Simulation summary

CuO (space group Pbcm) by r²SCAN+U+rVV10 → largest altermagnetic splitting 0.11 eV, mean altermagnetic splitting 0.015 eV, lead of the best altermagnetic order over the best other 5.6 meV per magnetic atom
BiO4Ru (space group Pna21) by r²SCAN → largest altermagnetic splitting 0.19 eV, mean altermagnetic splitting 0.025 eV, lead of the best altermagnetic order over the best other 7.7 meV per magnetic atom
CaFeO5V (space group C2/c) by r²SCAN+U → largest altermagnetic splitting 0.16 eV, mean altermagnetic splitting 0.028 eV, lead of the best altermagnetic order over the best other 0.9 meV per magnetic atom